[r²SCAN with spin-orbit coupling] MgGa₂Te₂Se₂ [P1, #1]: VBM spin splitting (r2SCAN) = 8 meV, r2SCAN Rashba coefficient αR at the valence band maximum = 0.24 eV Å, r2SCAN share of the spin texture along one axis near the VBM = 88 %, overall single-axis fraction of the VBM spin texture (r2SCAN) = 87 %, spin splitting at the bottom of the conduction band with the r2SCAN meta-GGA = 5 meV
[r²SCAN with spin-orbit coupling] silver telluride [P2₁2₁2₁, #19]: VBM spin splitting (r2SCAN) = 29 meV, r2SCAN Rashba coefficient αR at the valence band maximum = 1.20 eV Å, r2SCAN share of the spin texture along one axis near the VBM = 69 %, overall single-axis fraction of the VBM spin texture (r2SCAN) = 48 %, spin splitting at the bottom of the conduction band with the r2SCAN meta-GGA = 14 meV
[r²SCAN with spin-orbit coupling] Li₂BiCuI₆ [R3, #146]: VBM spin splitting (r2SCAN) = 2 meV, r2SCAN Rashba coefficient αR at the valence band maximum = 0.01 eV Å, spin splitting at the bottom of the conduction band with the r2SCAN meta-GGA = 20 meV, Rashba parameter at the conduction band minimum (r2SCAN) = 0.25 eV Å, single-axis share of the spin texture at the conduction band minimum in r²SCAN = 45 %
[r²SCAN with spin-orbit coupling] K₄BaP₂Se [I4/mcm, #140]: VBM spin splitting (r2SCAN) = 0.000 meV, r2SCAN Rashba coefficient αR at the valence band maximum = 0.00 eV Å, spin splitting at the bottom of the conduction band with the r2SCAN meta-GGA = 0.000 meV, Rashba parameter at the conduction band minimum (r2SCAN) = 0.00 eV Å, ΔE_valley (VBM, r2SCAN) = 0.000 meV
[r²SCAN with spin-orbit coupling] CsRa₂Br₅ [I4/mcm, #140]: VBM spin splitting (r2SCAN) = 0.000 meV, r2SCAN Rashba coefficient αR at the valence band maximum = 0.00 eV Å, spin splitting at the bottom of the conduction band with the r2SCAN meta-GGA = 0.000 meV, Rashba parameter at the conduction band minimum (r2SCAN) = 0.00 eV Å, ΔE_valley (VBM, r2SCAN) = 0.000 meV
[r²SCAN with spin-orbit coupling] Ag₂IrNbS₄ [R3m, #160]: VBM spin splitting (r2SCAN) = 117 meV, spin splitting at the bottom of the conduction band with the r2SCAN meta-GGA = 4 meV, ΔE_valley (VBM, r2SCAN) = 117 meV
[r²SCAN with spin-orbit coupling] Na₂LuInO₄ [C2/m, #12]: VBM spin splitting (r2SCAN) = 0.000 meV, r2SCAN Rashba coefficient αR at the valence band maximum = 0.00 eV Å, spin splitting at the bottom of the conduction band with the r2SCAN meta-GGA = 0.000 meV, Rashba parameter at the conduction band minimum (r2SCAN) = 0.00 eV Å, ΔE_valley (VBM, r2SCAN) = 0.000 meV